Calculated properties

[optB88-vdW] monoclinic Rb4Sn3GeSb2Bi2 [Cm, no. 8]: calculated bandgap = 0.2 eV
[DFT-r2SCAN] rhombohedral Mg4AgAu3 intermetallic [R-3m, no. 166]: average volume of magnesium atoms by Bader partitioning = 5.8 Å³, average volume of silver atoms by Bader partitioning = 25.1 Å³, average volume of gold atoms by Bader partitioning = 30.9 Å³
[DFT-HSE06] cubic copper(I) hexafluoroantimonate [Fm-3m, no. 225]: calculated bandgap = 0.5 eV
[DFT-r2SCAN] orthorhombic Y4PtGa3 intermetallic [Pmm2, no. 25]: plasma frequency = 2.55 eV, √⟨v_F²⟩ = 2.71 ×10⁵ m/s, electrical resistivity times electron MFP = 22.5 ×10⁻¹⁶ Ω m², ħω_p,min = 1.34 eV, Drude plasma energy (maximum over directions) = 3.43 eV, ρ × λ (best axis) = 13.0 ×10⁻¹⁶ Ω m²
[DFT-HSE06] SmTbN2 [R-3m] (remark: 4f levels left out): calculated bandgap = 0.7 eV
[r²SCAN+rVV10] tetragonal Ba4In2Te2Se5 [P4/mbm, no. 127], at 300 K: lattice thermal conductivity (κl) along [100] = 1.0 W/(m·K), lattice contribution to the b-axis thermal conductivity = 1.0 W/(m·K), lattice thermal conductivity κl in the c direction = 0.99 W/(m·K)
[r²SCAN+rVV10] Zn0.42Sn0.37In0.21Ox glass (remark: a learned potential made the glass): density = 6.36 g/cm^3
[r²SCAN+rVV10] cubic In8BiAs7 (indium bismuth arsenide) [F-43m, no. 216]: modulus of elasticity in shear = 26 GPa, Young's modulus = 68 GPa
[r²SCAN+rVV10] Sn2BiSb [R-3m]: CIELAB lightness = 96, redness (a*) = 0.00, b* value = 0.00, C*ab = 0.00
[DFT-r2SCAN] Cr3RhS6 [R-3]: bulk modulus B0 = 82 GPa
[r²SCAN+rVV10] hexagonal CrMoS4 (chromium molybdenum sulfide) [P-6m2, no. 187], at 300 K: phonon thermal conductivity = 53 W/(m·K), lattice thermal conductivity κl in the absence of isotopic disorder = 58 W/(m·K), lattice thermal conductivity including grain-boundary scattering (100 nm grains) = 24 W/(m·K), lattice heat diffusivity = 27 mm²/s, CV = 1.98 MJ/(m³ K), specific-heat-weighted anharmonic phonon linewidth in percent of frequency = 0.28
[LAK] iridium: elastic stiffness c33 = 576 GPa, elastic stiffness c44 = 255 GPa, elastic stiffness c66 = 255 GPa [lab value: C44 256 GPa (fcc, 298 K)]
[r²SCAN shifted to the HSE06 gap] CaHg(CO3)2 [R-3]: optical absorption edge at 1 μm⁻¹ (direct transitions only) = 4.65 eV, calculated E_onset − Eg = 0.86 eV, optical absorption edge at 10 μm⁻¹ (direct transitions only) = 5.22 eV, coefficient of direct absorption for 589 nm light = 0.00 per μm, photovoltaic efficiency limit of a 0.5 μm film from direct optical transitions = 0.0 %
[r²SCAN + SOC] HfAl4C4 [P-3m1], holes (remark: The undoped crystal's own electrons and holes change the coefficient by 10 μV/K or more up to 10²¹ per cm³ at 300 K, up to 10²¹ at 600 K and up to 10²¹ at 900 K, and the second set's often at heavier doping and lower temperature too. Those values, of which some even have their sign reversed, hang on the overlap, and on giving electrons and holes the same relaxation time. r2SCAN can close a real gap): thermoelectric power (TEP) at 600 K with doping of 1e+18 per cubic centimetre = 0 μV/K, thermoelectric power (TEP) at 600 K with doping of 1e+19 per cubic centimetre = 0 μV/K, thermoelectric power (TEP) at 600 K with doping of 1e+20 per cubic centimetre = 1 μV/K, thermoelectric power (TEP) at 600 K with doping of 1e+21 per cubic centimetre = 9 μV/K
[DFT-r2SCAN] Ra2NpO2(PO4)2 [C2/m], 237Np Mössbauer spectrum: Np IS vs. NpAl2 = -50 mm/s
[TASK] monoclinic thiodithiazyl dichloride [P21, no. 4], two-dimensional crystal, 2 layers: calculated Eg (direct) = 2.272 eV